Simulation summary

## platinum silicide (#186)
PBE results
cell volume V: 78.18 Å³
number of atoms in the cell: 4

## CoIn3 (#136)
LDA results
unit cell volume (16 atoms): 310.9 Å³

## Li2CdZnP2 (#160)
LDA results
cell volume V (hexagonal axes): 295.7 Å³
number of atoms in the cell: 18

## Hf5Tl2N3 (#166)
r2SCAN results
volume of the conventional unit cell (hexagonal axes): 472.0 Å³
number of atoms in the cell: 30
volume per atom: 15.73 Å³

## Y2TiMoCSi2 (#8)
PET-OMat-S (machine-learned potential) results
cell volume V (14 atoms): 249.7 Å³

## Na2TlAsSe4 (#121)
r2SCAN-L results
cell volume V (16 atoms): 470.8 Å³

## AuScTe2 (#122)
SevenNet-l3i5 (machine-learned potential) results
conventional cell volume: 546.3 Å³
number of atoms in the cell: 16

## KCdP (#129)
r2SCAN results
volume of the conventional unit cell: 154.9 Å³
number of atoms in the cell: 6

## Ag4HgSi2S7 (#9)
r2SCAN results
unit-cell volume (56 atoms): 1221 Å³

## MoSTe (#164)
PBE+D3(BJ) results
cell volume (6 atoms): 123.3 Å³

## ordered Sn0.5Ge0.5 (#216)
r2SCAN+rVV10 results
conventional cell volume (8 atoms): 227.2 Å³

## AgCdF3 (Pnma)
r2SCAN+rVV10 results
unit cell volume: 289.0 Å³
number of formula units Z: 4